First-principles data

Ga$_2$SbSe$_4$ (P4/nnc) by HSE06 -> complexity factor of the holes in HSE06 1.4, hole mass in HSE06, in the lightest direction 1.44 mₑ, hole mass in HSE06, in the heaviest direction 3.07 mₑ, least vertical distance from the holes' band to the next, near its edge, in HSE06 0.00 eV, assured complexity factor of the holes in HSE06 1.4, assured density-of-states mass of the holes in HSE06 2.16 mₑ
TlF-I (P4/nmm) by HSE06 -> complexity factor of the holes in HSE06 19.6, hole mass in HSE06, in the lightest direction 1.48 mₑ, hole mass in HSE06, in the heaviest direction 3.21 mₑ, least vertical distance from the holes' band to the next, near its edge, in HSE06 0.26 eV, assured complexity factor of the holes in HSE06 19.6, assured density-of-states mass of the holes in HSE06 13.11 mₑ